Compound & Symmetry & Functional & Result & lab value \\
\hline
ScAsO3 & Pnma & r²SCAN & mean specific surface energy of the Wulff polyhedron 0.47 J m⁻²; relative area of the most exposed facet family in the Wulff construction 54 %; ECS flatness 2.14; elongation ratio of the Wulff shape 1.12; sphericity (Wulff construction) 0.79; energy of formation of a 5 nm nanocrystal -2.429 eV atom⁻¹ & - \\
tetragonal NaMn4Ge2 & P4/nmm, No. 129 & r²SCAN & mean specific surface energy of the Wulff polyhedron 0.54 J m⁻²; relative area of the most exposed facet family in the Wulff construction 67 %; elongation ratio of the Wulff shape 1 & - \\
rhombohedral Er5P4Se & R-3m, No. 166 & r²SCAN & mean specific surface energy of the Wulff polyhedron 0.83 J m⁻²; relative area of the most exposed facet family in the Wulff construction 99 %; ECS flatness 1.002; elongation ratio of the Wulff shape 1; sphericity (Wulff construction) 0.81; energy of formation of a 5 nm nanocrystal -1.780 eV atom⁻¹ & - \\
cubic Zr & Fm-3m, No. 225 & r²SCAN & mean specific surface energy of the Wulff polyhedron 1.63 J m⁻²; ECS flatness 1; elongation ratio of the Wulff shape 1; sphericity (Wulff construction) 0.98; energy of formation of a 5 nm nanocrystal 0.361 eV atom⁻¹ & Zr (α (hcp), P63/mmc): mean surface energy 1.9 J/m² \\